Computed values

Compound; Space group; System; Functional; Remark; Result
trigonal In2La2NiPt3; P3m1; -; HSE06 hybrid DFT; -; density of states within about 0.4 eV of the Fermi level 0.424 states/eV per atom
orthorhombic AuBa2Ge3In4; C222; Bi substitutional on Ge (Bi_{Ge}) (4-fold site), 1 in 9; DFT (PBEsol); -; density of states within about 0.4 eV of the Fermi level 0.392 states/eV per atom
hexagonal CaY3; P6_3/mmc; Hf substitutional on Ca (Hf_{Ca}), 1 in 6; HSE06 hybrid DFT; -; density of states within about 0.4 eV of the Fermi level 1.401 states/eV per atom
orthorhombic Ir3Nb4Rh; Pmmm; -; DFT (PBEsol); -; density of states within about 0.4 eV of the Fermi level 0.812 states/eV per atom
orthorhombic MnO8SbSn2; Cmmm; neutral vacancy on the Sn sublattice (V_{Sn}), 24-atom cell; AM05; -; "density of states within about 0.4 eV of the Fermi level 0.273 states/eV per atom; spin polarisation near the Fermi level 31.29 %; net spin moment of the cell 3.262 μB; largest spin moment on one atom 2.481 μB"
orthorhombic Bi4Ti; Ibam; -; DFT (PBEsol); -; density of states within about 0.4 eV of the Fermi level 0.679 states/eV per atom
rhombohedral B2BaO6Sc; R-3; neutral vacancy on the Ba sublattice (V_{Ba}), 40-atom cell; SCAN+rVV10; -; density of states within about 0.4 eV of the Fermi level 0.507 states/eV per atom
rhombohedral AsSbSc2; R-3m; -; vdW-DF3-opt2; -; density of states within about 0.4 eV of the Fermi level 0.216 states/eV per atom
Zr3ScAu4; I4mm; -; rev-vdW-DF2; -; density of states within about 0.4 eV of the Fermi level 0.681 states/eV per atom
orthorhombic Mo13Ti3; Amm2; neutral vacancy on the Mo sublattice (V_{Mo}) (site 1 of 7), 32-atom cell; HSE12s; -; density of states within about 0.4 eV of the Fermi level 0.629 states/eV per atom
La3Pt3Bi4; I-43d; +2% biaxial strain in the (001) plane, other dimensions held; r2SCAN meta-GGA; -; "density of states within about 0.4 eV of the Fermi level 0.787 states/eV per atom; energy relative to the unstrained cell 11.07 meV/atom; mean in-plane stress, positive in tension 3.157 GPa"
orthorhombic Au2SeTe; Cmc2_1; -; DFT (PBEsol); -; "density of states within about 0.4 eV of the Fermi level 0.325 states/eV per atom; shear modulus (Hill average) 10.81 GPa; Young's modulus (Hill average) 30.29 GPa; highest zone-centre vibration of the computed cell 195.0 cm⁻¹; Poisson's ratio (Hill average) 0.401; longitudinal speed of sound in a polycrystal 2.545 km/s"
rhombohedral HfMoN6Nb4; R3; -; r2SCAN meta-GGA; -; density of states within about 0.4 eV of the Fermi level 0.181 states/eV per atom
MnP-type palladium monosilicide; Pnma; -; r2SCAN meta-GGA; -; "density of states within about 0.4 eV of the Fermi level 0.265 states/eV per atom; shear modulus (Hill average) 70.20 GPa; Young's modulus (Hill average) 184.2 GPa; Poisson's ratio (Hill average) 0.312; longitudinal speed of sound in a polycrystal 5.824 km/s; transverse speed of sound in a polycrystal 3.046 km/s"
orthorhombic La2Te5; Cmcm; neutral La interstitial (La_{i}), 28-atom cell; optB88-vdW; doubtful: the cell, or its vacuum, may be too small for this result; density of states within about 0.4 eV of the Fermi level 0.294 states/eV per atom
orthorhombic Au4BiIn2Sb; F222; -; HSE06 hybrid DFT; doubtful; density of states within about 0.4 eV of the Fermi level 0.362 states/eV per atom